[HSEsol] orthorhombic PdS₂ in Pbca: unit cell volume = 234.2 Å³, number of formula units Z = 4, volume per atom = 19.52 Å³
[PBEsol] trigonal FK₂O₂Rh in P3̄m1: unit cell volume (6 atoms) = 82.13 Å³